Zn6Cu6Mg [P6/mmm] by PET-MAD-S 1.6 (machine-learned potential) → unit-cell volume 175.6 Å³, number of atoms in the cell 13, volume per atom 13.51 Å³
cubic germanium monoselenide by GGA-PBEsol → unit-cell volume (Z = 4) 172.0 Å³, volume per atom 21.50 Å³
Ni3GeTe2 [P63/mmc] by r2SCAN+rVV10 → unit-cell volume (Z = 2) 217.4 Å³
Ga2InB2P5 [R3m] by HSE → unit-cell volume (hexagonal axes, Z = 3) 530.3 Å³
lithium aluminum telluride [Amm2] by PBE+D3(BJ) → unit-cell volume (8 atoms) 201.4 Å³, volume per atom 25.17 Å³
ZnAu2Sc [Fm-3m] by r²SCAN → unit-cell volume (16 atoms) 277.9 Å³, volume per atom 17.37 Å³
CaNaN [Pnma] by r²SCAN → unit-cell volume (Z = 4) 198.1 Å³
Hg3SeTe2 [P3m1] by r²SCAN → unit-cell volume 200.9 Å³, number of atoms in the cell 6